Compound & Symmetry & Theory & Result \\
\hline
monoclinic KCoSnO$_{4}$ & P2/m & r²SCAN+U & V$_{zz}$(K) -5.08 ×10²¹ V/m²; asymmetry parameter of the electric field gradient at K 0.43; magnitude of e²qQ/h at the K site 7.41 MHz; highest-frequency K NQR line 3.82 MHz; V$_{zz}$(Co) 2.78 ×10²¹ V/m²; asymmetry parameter of the electric field gradient at Co 0.99 \\
nalipoite (NaLi$_{2}$PO$_{4}$) & - & r²SCAN & V$_{zz}$(Na) -1.43 ×10²¹ V/m²; asymmetry parameter of the electric field gradient at Na 0.62; magnitude of e²qQ/h at the Na site 3.59 MHz; highest-frequency Na NQR line 1.91 MHz; V$_{zz}$(Li) 0.084 ×10²¹ V/m²; asymmetry parameter of the electric field gradient at Li 0.77 \\
YScPdZn & P4mm & r²SCAN & V$_{zz}$(Pd) -4.63 ×10²¹ V/m²; asymmetry parameter of the electric field gradient at Pd 0.00; magnitude of e²qQ/h at the Pd site 73.9 MHz; highest-frequency Pd NQR line 22.2 MHz; V$_{zz}$(Zn) -0.16 ×10²¹ V/m²; asymmetry parameter of the electric field gradient at Zn 0.00 \\
Sn(SO4)2·2H2O & P21/c & r²SCAN+rVV10 & V$_{zz}$(Sn) 3.58 ×10²¹ V/m²; asymmetry parameter of the electric field gradient at Sn 0.87; V$_{zz}$(S) -4.49 ×10²¹ V/m²; asymmetry parameter of the electric field gradient at S 0.64; magnitude of e²qQ/h at the S site 7.53 MHz; highest-frequency S NQR line 4.01 MHz \\